Calculated properties

r2SCAN+rVV10 run on pyrochroite manganese hydroxide (#164) finished: unit cell volume = 43.25 Å³, number of atoms in the cell = 5, volume per atom = 8.650 Å³